Calculated properties

anatase TiO2 in No. 141
functional: r2SCAN+rVV10
cell volume (Z = 4): 136.7 Å³

GeP2O6F2 in No. 147
functional: r2SCAN+D3(BJ)
unit cell volume: 129.8 Å³
number of formula units Z: 1

ULa2K2S6 in No. 12
functional: r2SCAN+rVV10
cell volume: 668.6 Å³
number of formula units Z: 2

TaGe in P63/mmc
functional: r2SCAN meta-GGA
cell volume V: 87.17 Å³
number of atoms in the cell: 4

TiHfAs2Br2 in No. 6
functional: DFT-LDA
unit-cell volume: 136.0 Å³
number of atoms in the cell: 6
volume per atom: 22.67 Å³

Zr5Ga3 in I4/mcm
functional: r2SCAN meta-GGA
conventional cell volume (32 atoms): 641.6 Å³

Rh3TiZr2 in No. 71
functional: PET-OMat-S (machine-learned potential)
cell volume V: 207.5 Å³
number of atoms in the cell: 12

LuKSe2 in No. 164
functional: r2SCAN meta-GGA
unit cell volume: 112.9 Å³
number of formula units Z: 1

SnPd3Ca in No. 63
functional: r2SCAN meta-GGA
volume of the conventional unit cell: 389.4 Å³
number of atoms in the cell: 20

In2CuLiTe4 in No. 7
functional: r2SCAN+rVV10
cell volume: 498.7 Å³
number of atoms in the cell: 16
volume per atom: 31.17 Å³

SnTa in No. 198
functional: DFT (PBEsol)
unit cell volume (8 atoms): 156.3 Å³
volume per atom: 19.54 Å³

Zn6Se5Te in No. 157
functional: PET-OMAD-S (machine-learned potential)
unit cell volume (12 atoms): 279.2 Å³

La2Cs2SSe3 in No. 156
functional: PET-MAD-S 1.6 (machine-learned potential)
volume of the conventional unit cell (8 atoms): 280.6 Å³

Al3CuNi in No. 156
functional: r2SCAN meta-GGA
cell volume: 69.93 Å³
number of atoms in the cell: 5
volume per atom: 13.99 Å³

AgPt2Ru3 in No. 8
functional: r2SCAN meta-GGA
volume of the conventional unit cell: 176.1 Å³
number of atoms in the cell: 12

Pb2HgSn3S6 in No. 162
functional: HSE06 hybrid DFT
volume of the conventional unit cell: 298.8 Å³
number of formula units Z: 1
volume per atom: 24.90 Å³

BaMgAuSiGe in C2221
functional: r2SCAN meta-GGA
unit cell volume (Z = 4): 452.0 Å³

Th3YO8 in No. 12
functional: r2SCAN meta-GGA
unit-cell volume (24 atoms): 343.4 Å³

CsCuH2 in R-3m
functional: r2SCAN meta-GGA
unit-cell volume (hexagonal axes): 1319 Å³
number of atoms in the cell: 72

Y5SiTe4 in No. 87
functional: r2SCAN+rVV10
conventional cell volume: 567.2 Å³
number of atoms in the cell: 20

C15 Fe2Ti
functional: r2SCAN meta-GGA
unit cell volume (24 atoms): 317.8 Å³

Cd3SbCl3 in Pm-3m
functional: DFT (PBEsol)
unit-cell volume: 178.0 Å³
number of formula units Z: 1

WOCl4 in No. 79
functional: DFT-LDA
cell volume (Z = 2): 247.3 Å³

Al4IrYGe2 in No. 166
functional: r2SCAN meta-GGA
unit-cell volume (hexagonal axes, 24 atoms): 461.8 Å³
volume per atom: 19.24 Å³